Calculated properties

Within r2SCAN meta-GGA, SrLa4Ag5 (P4/mmm) is found to have a wavelength of the dip in reflectivity of 600 nm and a reflectivity at the dip of 49 %.
Within r2SCAN meta-GGA, CaPdF6 (P-31c, #163) is found to have a calculated band gap of 2.59 eV.
Within r2SCAN meta-GGA, Pt2Cu2ZnGa2 (C2/m, #12) is found to have an unscreened plasma energy of the conduction electrons of 6.44 eV, a minimum unscreened plasma energy over polarizations of 4.76 eV, a ħω of the lowest plasmon of 16.51 eV, a localized surface plasmon resonance quality factor −ε_1/ε_2 at 633 nm of 0.47, a solar absorptance α_s (opaque) of 34 % and a visible light transmittance of a 10 nm film of 30 %.
Within r²SCAN+rVV10, P63/mcm Zr5Al3C(10-11) on Pm-3m TiRu(110) is found to have a work of separation of 3.67 J m⁻², a shortest film–substrate distance of 2.06 angstrom and a contact potential difference Φ(Zr5Al3C) − Φ(TiRu) of -1.15 eV.